First-principles data

Fr2PtF6 [P-3m1]; r2SCAN + SOC; SOC-induced split-off energy of the valence band: 0.70 eV; VB spin splitting: 0.00 meV; VB spin-splitting coefficient α: 0.00 eV Å; spin splitting ΔCB: 0.00 meV; coefficient α of the linear-in-k spin splitting in the conduction band: 0.00 eV Å
NaBa4Sb3O12 [Im-3m]; r2SCAN + SOC; SOC-induced split-off energy of the valence band: 0.019 eV; VB spin splitting: 0.00 meV; VB spin-splitting coefficient α: 0.00 eV Å; spin splitting ΔCB: 0.00 meV; coefficient α of the linear-in-k spin splitting in the conduction band: 0.00 eV Å
Li2HgSiTe4 [I-42m]; r2SCAN + SOC; SOC-induced split-off energy of the valence band: 0.80 eV; VB spin splitting: 6 meV; VB spin-splitting coefficient α: 0.31 eV Å; spin splitting ΔCB: 0.00 meV; coefficient α of the linear-in-k spin splitting in the conduction band: 0.25 eV Å
Cu3Ga3SiSe8 [P-4]; r2SCAN + SOC; SOC-induced split-off energy of the valence band: 0.13 eV; VB spin splitting: 0.00 meV; VB spin-splitting coefficient α: 0.10 eV Å; spin splitting ΔCB: 0.00 meV
La2MgS4 [I-42d]; r2SCAN + SOC; SOC-induced split-off energy of the valence band: 0.15 eV; VB spin splitting: 0.00 meV; spin splitting ΔCB: 1 meV
Ra2SrTeO6 [Fm-3m]; r2SCAN + SOC; SOC-induced split-off energy of the valence band: 0.018 eV; VB spin splitting: 0.00 meV; VB spin-splitting coefficient α: 0.00 eV Å; spin splitting ΔCB: 0.00 meV; coefficient α of the linear-in-k spin splitting in the conduction band: 0.00 eV Å
Y2PoS2 [P-3m1]; r2SCAN + SOC; SOC-induced split-off energy of the valence band: 1.74 eV; VB spin splitting: 0.00 meV; VB spin-splitting coefficient α: 0.00 eV Å; spin splitting ΔCB: 0.00 meV; coefficient α of the linear-in-k spin splitting in the conduction band: 0.00 eV Å
KCa2AcSe4 [P2/m]; r2SCAN + SOC; SOC-induced split-off energy of the valence band: 0.34 eV; VB spin splitting: 0.00 meV; VB spin-splitting coefficient α: 0.00 eV Å; spin splitting ΔCB: 0.00 meV; coefficient α of the linear-in-k spin splitting in the conduction band: 0.00 eV Å
ZrTi2Pd4Sb4 [I-42m]; r2SCAN + SOC; SOC-induced split-off energy of the valence band: 0.13 eV; VB spin splitting: 0.00 meV; spin splitting ΔCB: 11 meV; coefficient α of the linear-in-k spin splitting in the conduction band: 0.07 eV Å
YSc2AlS6 [R3]; r2SCAN + SOC; SOC-induced split-off energy of the valence band: 0.092 eV; VB spin splitting: 0.00 meV; VB spin-splitting coefficient α: 0.11 eV Å; spin splitting ΔCB: 0.00 meV
Ca5MgS6 [C2/m]; r2SCAN + SOC; SOC-induced split-off energy of the valence band: 0.090 eV; VB spin splitting: 0.00 meV; VB spin-splitting coefficient α: 0.00 eV Å; spin splitting ΔCB: 0.00 meV; coefficient α of the linear-in-k spin splitting in the conduction band: 0.00 eV Å
Cs3LaY2Se6 [C2/m]; r2SCAN + SOC; SOC-induced split-off energy of the valence band: 0.40 eV; VB spin splitting: 0.00 meV; VB spin-splitting coefficient α: 0.00 eV Å; spin splitting ΔCB: 0.00 meV; coefficient α of the linear-in-k spin splitting in the conduction band: 0.00 eV Å
ThPtSn [F-43m]; r2SCAN + SOC; SOC-induced split-off energy of the valence band: 0.56 eV; VB spin splitting: 590 meV; spin splitting ΔCB: 0.00 meV
Sr5TeSe4 [I4/m]; r2SCAN + SOC; SOC-induced split-off energy of the valence band: 0.53 eV; VB spin splitting: 0.00 meV; VB spin-splitting coefficient α: 0.00 eV Å; spin splitting ΔCB: 0.00 meV; coefficient α of the linear-in-k spin splitting in the conduction band: 0.00 eV Å
zinc selenogallate [P-42m]; r2SCAN + SOC; SOC-induced split-off energy of the valence band: 0.37 eV; VB spin splitting: 0.00 meV; VB spin-splitting coefficient α: 0.05 eV Å; spin splitting ΔCB: 0.00 meV; coefficient α of the linear-in-k spin splitting in the conduction band: 0.07 eV Å